DFT results

We ran PET-OMat-S (machine-learned potential) on AlBP2 in R3m (+1% uniaxial strain along [0001]) and found that its lowest optical phonon at the zone centre (negative if imaginary) is 154.2 cm⁻¹, its mean lattice thermal conductivity at 300 K is 60.74 W/(m K), its lattice thermal conductivity across the c axis at 300 K is 57.70 W/(m K), its lattice thermal conductivity along the c axis at 300 K is 66.82 W/(m K) and its mean lattice thermal conductivity at 300 K with a single isotope of each element is 61.51 W/(m K).
We ran N12 on a neutral missing Mn atom (site 2 of 2) in Al<sub>5</sub>CuMn<sub>4</sub> in P4/mmm (periodic cell with 40 atoms) and found that its density of states within about 0.4 eV of the Fermi level is 0.570 states/eV per atom, its spin polarisation near the Fermi level is -29.03 %, its net spin moment of the cell is 33.72 μB and its largest spin moment on one atom is 2.412 μB.
We ran r2SCAN on GaMg in Pmma and found that its interband ε2 (0.5 eV) is 130, its interband ε2 (0.75 eV) is 66, its interband ε2 (1 eV) is 58, its interband ε2 (1.25 eV) is 25, its interband ε2 (1.5 eV) is 14 and its interband ε2 (2 eV) is 13.
We ran r2SCAN on VCoY<sub>2</sub>N<sub>4</sub> in P2<sub>1</sub>/c and found that its largest atomic moment is 1.55 μB, its magnetisation is 0.00 T, its size of the spin polarisation at Fermi level is 0.00 % and its lead of parallel spins over the best other order is -5 meV per magnetic atom.
We ran PET-OMAD-S (machine-learned potential) on a P-on-N substitution (next to 1 Al, 4 Sc and 1 Y) in AlSc<sub>2</sub>YN<sub>4</sub> in Cmmm (substituted fraction x = 1/16) and found that its substitution energy is 3.2 eV.
We ran r2SCAN on PtPdSr<sub>2</sub>N in P4/mmm and found that its volume is 22 Å³/atom.
We ran r2SCAN+rVV10 on C<sub>6</sub>H<sub>11</sub>NO<sub>3</sub>S in C2 and found that its field gradient Vzz (N) is -8.28 ×10²¹ V/m², its field gradient's asymmetry (N) is 0.31, its quadrupole coupling size (N) is 4.09 MHz, its highest NQR line (N) is 3.39 MHz, its field gradient Vzz (S) is -26.4 ×10²¹ V/m² and its field gradient's asymmetry (S) is 0.62.
When CrVC<sub>2</sub> in R-3m is calculated with r2SCAN, the bulk modulus is 283 GPa.
We ran r2SCAN on the D019 Co<sub>3</sub>Mo(10-11) surface (terminated by MoCo over 2 Co) and found that its work function is 4.2 eV.
When K3Na3CuBr8 in C2/m is calculated with r2SCAN+rVV10, the distance to the next valence band of its spin is 0.31 eV.
We ran PBEsol on CV<sub>2</sub> in P-3m1 (-2.4% uniaxial deformation along [11-20]) and found that its lowest optical phonon at the zone centre (negative if imaginary) is 218.1 cm⁻¹.
When Al<sub>2</sub>NiPtTi<sub>2</sub> in P-6m2 is calculated with EAM (force field) (remark: without LO-TO splitting), the top optical phonon is 319 cm-1.
We ran r2SCAN+D4 on chalcopyrite lithium indium diselenide in I-42d and found that its volume is 26 Å³/atom.
When the XPS V 2p3/2 signal of V<sub>2</sub>TaO<sub>6</sub> in Amm2 is calculated with r2SCAN+U, the binding energy from the valence band top is 514.99 eV.
We ran r2SCAN on Au<sub>5</sub>MgAs in P4/mmm and found that its plasma frequency is 6.87 eV, its rms Fermi velocity is 10.1 ×10⁵ m/s, its resistivity times mean free path is 11.1 ×10⁻¹⁶ Ω m², its lowest plasma frequency is 6.68 eV, its highest plasma frequency is 7.23 eV and its resistivity times mean free path along best axis is 10.4 ×10⁻¹⁶ Ω m².
When ZnV<sub>3</sub>O<sub>13</sub>P<sub>3</sub> in P2<sub>1</sub>/m is calculated with r2SCAN+U, the effective density of valence states at 300 K is 2.9e+20 per cm³, the distance to the next valence band of its spin is 0.22 eV and the distance to the valence top of the other spin is 0.35 eV.
We ran r2SCAN with hybrid band edges on amorphous Y0.6Al0.4O1.5 on 4H-SiC (remark: a learned potential made the glass) and found that its hole barrier is 2.309 eV.
When C12H14N2O2S2 in P-1 is calculated with HSE06, the calculated least direct gap is 3.71 eV and the calculated band gap with spin-orbit coupling is 3.70 eV.
We ran r2SCAN with spin–orbit coupling on Pt<sub>2</sub>PdMgO<sub>6</sub> in Cmmm (remark: The undoped crystal's own electrons and holes change the coefficient by 10 μV/K or more up to 10¹⁹ per cm³ at 900 K, and the second set's often at heavier doping and lower temperature too. Those values hang on the gap, and on giving electrons and holes the same relaxation time. r2SCAN usually makes a gap too narrow. HSE06 gives these bands a gap of 2.18 eV) and found that its undoped Seebeck coefficient with scattering by density of states (600 K) is 486 μV/K and its undoped Seebeck coefficient with scattering by density of states (900 K) is 420 μV/K.
We ran r2SCAN on K2Mg(SeO3)2 in R-3m and found that its mean Bader charge (K) is 0.87 e, its mean Bader charge (Mg) is 1.77 e, its mean Bader charge (Se) is 1.99 e and its mean Bader charge (O) is -1.25 e.
We ran r2SCAN+U on FeY<sub>2</sub>O<sub>5</sub> in Pnma and found that its volume is 13 Å³/atom.
When a missing Se atom in GeSe<sub>2</sub> (germanium diselenide) in Fdd2 (on the 16b lattice site at 0.05, 0.07, 0.21) is calculated with r2SCAN+rVV10 with HSE06 band edges (remark: further charges may be stable; From another starting structure this defect rearranged the whole cell, so a lower form exists, its energies are upper limits, and its levels may be wrong), the transition level above valence band (+2/0) is 0.49 eV, the transition level below conduction band (+2/0) is 2.00 eV, the transition level above valence band (0/-1) is 1.70 eV, the transition level below conduction band (0/-1) is 0.78 eV, the transition level above valence band (-1/-2) is 1.95 eV and the transition level below conduction band (-1/-2) is 0.54 eV.
We ran r2SCAN+rVV10 on glassy Si–Ca–O–N (34.1 at.% Si, 3.4 at.% Ca, 44.4 at.% O and 18.1 at.% N) (remark: a learned potential made the glass; this method failed its lab check; its conductivities tend to be low) and found that its Allen-Feldman thermal conductivity (600 K) is 1.23 W/(m K).
We ran r2SCAN on ZnAgF<sub>3</sub> in R-3c and found that its energy above hull is 0.0 meV/atom, its cohesive energy is 3.42 eV/atom and its density is 6.16 g/cm³.
When RuLuH<sub>4</sub> in Ama2 is calculated with r2SCAN, the colour CIELAB (L*) is 63, the colour CIELAB (a*) is 10, the colour CIELAB (b*) is 2 and the colour CIELAB (C*) is 10.
We ran r2SCAN+rVV10 on a-Si-Mg-O (cation ratio Si:Mg = 85:15) (remark: a learned potential made the glass) and found that its harmonic heat capacity (500 K) is 0.984 J/(g K) and its harmonic heat capacity (600 K) is 1.05 J/(g K).
We ran r2SCAN shifted to the HSE06 gap on ScDy<sub>3</sub>Li<sub>4</sub>Se<sub>8</sub> in R-3m (remark: 4f levels left out) and found that its calculated onset above band gap is 0.76 eV, its onset of direct absorption at 10 per μm is 3.42 eV, its direct absorption at 589 nm is 0.00 per μm and its efficiency of an ideal solar cell 0.5 μm thick by direct absorption is 5.3 %.
We ran r2SCAN on Sc2PTe in P63/mmc and found that its reflectance (450 nm) is 35 %, its reflectance (550 nm) is 36 %, its reflectance (633 nm) is 39 % and its reflectance (650 nm) is 39 %.
When Hf<sub>3</sub>CTe in Cmcm is calculated with r2SCAN, the states at the Fermi level per eV per atom of its element (Hf 5d) is 0.35, the states at the Fermi level per eV per atom of its element (C 2p) is 0.065, the states at the Fermi level per eV per atom of its element (Te 5s) is 0.013 and the states at the Fermi level per eV per atom of its element (Te 5p) is 0.049.
When In<sub>3</sub>Ru in P4<sub>2</sub>/mnm ((110)-plane biaxial strain: -1.5%) is calculated with HSE06, the calculated band gap is 0.5 eV.
When a vanadium-on-Ta substitution (13-fold site) in MnTa<sub>3</sub> in P4/mmm (substituted fraction x = 1/24) is calculated with HSE06 (remark: doubtful: it includes the strain energy of another functional's geometry), the substitution energy is 0.4 eV.
We ran r2SCAN and r2SCAN+rVV10 on Cs<sub>2</sub>SnN<sub>6</sub>H<sub>12</sub> in P-3 and found that its static permittivity is 6.